Calculated properties

At the r²SCAN+rVV10 level, SrPb2TeSe2 (space group P-3m1, trigonal) shows a total spin moment of 0.00 μB per formula unit. According to WC, MnRu3Ga2 (space group P-3m1, trigonal) (remark: another spin order may be lower) has a net moment per formula unit of 2.40 μB. At the r²SCAN level, U3P2S (space group P-3m1) shows a total spin moment of 8.11 μB per formula unit. At the rev-vdW-DF2 level, TaTe5 (space group Cmcm, orthorhombic) shows a total magnetic moment of 0.00 μB/formula unit. At the r²SCAN level, Sc2ZrGa (space group P-3m1) (remark: the magnetic order is undecided) shows a net magnetic moment of 0.9 μB per formula unit. At the revPBE+D3 level, Ca3Fe2Si3O12 (space group Ia-3d, cubic) (remark: in its own antiferromagnetic order) shows a magnetic moment per formula unit of 0.00 μB. According to r²SCAN+rVV10, CsGdZnTe3 (space group Cmcm, orthorhombic) (remark: in its own antiferromagnetic order) has a magnetic moment of 0.00 μB/formula unit. According to rev-vdW-DF2, L21 Ni2MnGa has a total spin moment per formula unit of 4.05 μB. At the r²SCAN level, Ti11Mo5N15 (space group P3m1) shows a total spin moment of 0.00 μB/formula unit. According to r²SCAN, ScBeGe (space group I41md, tetragonal) has a magnetic moment of 0.00 μB/formula unit. At the r²SCAN level, Ca4MgNiSi2 (space group I4/mcm) shows a magnetic moment of 0.00 μB/formula unit. According to r²SCAN, Hf3NiO (space group Cmcm, orthorhombic) has a net moment of 0.00 μB/formula unit.